Computed values

| crystal | space group | theory | result |
|---|---|---|---|
| LuCo3 | R-3m | vdW-DF3-opt2 | unit cell volume (hexagonal axes, 36 atoms) 491.4 Å³ |
| Ga5N2As2Sb | R3m | vdW-DF-cx | unit cell volume (hexagonal axes) 589.9 Å³; number of atoms in the cell 30 |
| Li5Sc3 | Cmmm | PBEsol | unit cell volume (Z = 2) 330.9 Å³; volume per atom 20.68 Å³ |
| Li2Ge | Cmcm | r²SCAN | unit cell volume 183.1 Å³; number of formula units Z 4; volume per atom 15.26 Å³ |
| Nb3In | P63/mmc | HSE06 | unit cell volume 150.6 Å³; number of atoms in the cell 8 |
| Ag3Pd3AuSb | Pmmm | PET-OMAD-S (machine-learned potential) | unit cell volume (8 atoms) 130.4 Å³; volume per atom 16.29 Å³ |
| cubic BSb | - | PBE | unit cell volume 148.1 Å³; number of atoms in the cell 8 |
| CsRbNbCl4Br2 | I-4m2 | SG4 | unit cell volume 560.8 Å³; number of formula units Z 2 |
| Mg2SnSiN4 | I-42m | r²SCAN | unit cell volume 193.0 Å³; number of atoms in the cell 16 |
| DyBiTe3 | R3m | HSE06+D3 | unit cell volume (hexagonal axes, 15 atoms) 478.4 Å³ |
| BaFeRhP2 | I-4m2 | r²SCAN | unit cell volume (Z = 2) 189.1 Å³ |
| Fe5Ga | Cmmm | MACE-MPA-0 (machine-learned potential) | unit cell volume 146.0 Å³; number of formula units Z 2 |